DFT results

[r2SCAN+rVV10] ThAg₂Na₂Te₄ [C2/m, monoclinic]: band centre from the valence band top (filled shells, Te 5s) = -10.92 eV, electrons per atom (filled shells, Te 5p) = 4.7, band centre from the valence band top (filled shells, Te 5p) = -2.39 eV